Computed values

rhombohedral LuCrSe3 (R3c, no. 161)
functional: r2SCAN+rVV10
net magnetic moment μ: 0.60 Bohr magnetons per atom